Calculated properties

Task: estimate the BEEF-vdW result for Sc₂Zr₃Zn₂ [R3m, rhombohedral] (remark: doubtful: the average over energy may be far from the value at the Fermi level itself, and can even change the other way).
Answer: density of states within about 0.2 eV of the Fermi level 0.633 states/eV per atom

Q: What does r2SCAN+rVV10 with HSE06 band edges give for the SiO₂ (001) (P4₁2₁2)/TeO₂ (100) heterojunction?
A: The valence offset (film less substrate) is -2.12 eV and the conduction offset (film less substrate) is 1.31 eV.

Task: estimate the r2SCAN+SOC result for Sr₆As₃N [P2₁/c, monoclinic].
Answer: valence spin splitting 0.00 meV, valence spin splitting coefficient α 0.00 eV Å, conduction spin splitting 0.00 meV and conduction spin splitting coefficient α 0.00 eV Å

Task: estimate the r2SCAN result for LiSrCuF6 [P312] (+2.25% uniaxial strain along [1-100], other dimensions held).
Answer: lowest optical phonon at the zone centre (negative if imaginary) 86.28 cm⁻¹

Task: estimate the r2SCAN+rVV10 result for CsNbSBr₄ [C2, monoclinic].
Answer: energy of formation -1.36 eV/atom

Q: What does r2SCAN give for CsMgAlF₆ [Imma, orthorhombic]?
A: The field gradient Vzz (Cs) is 0.91 ×10²¹ V/m², the field gradient's asymmetry (Cs) is 0.19, the quadrupole coupling size (Cs) is 0.076 MHz, the highest NQR line (Cs) is 0.016 MHz, the field gradient Vzz (Mg) is -1.18 ×10²¹ V/m² and the field gradient's asymmetry (Mg) is 0.04.

Q: What does PBEsol give for the Vac(P) (q = 0) defect (next to 1 Ga and 3 In) in ordered In₀.₇₅Ga₀.₂₅P₀.₇₅As₀.₂₅ [Amm2, orthorhombic] (32-atom cell) (remark: doubtful)?
A: The net spin moment of the cell is 0.317 μB and the largest spin moment on one atom is 0.031 μB.

Task: estimate the r2SCAN+rVV10 result for α-W (110)/InN (101̄0) (remark: this method failed a lab check: work of separation).
Answer: work of separation 3.17 J/m²